When Sr in Al30Ga6N36 is calculated with HSE06 momentum matrix elements and transition energies, the electron radiative capture coefficient is 0.184 10⁻¹³ cm³/s.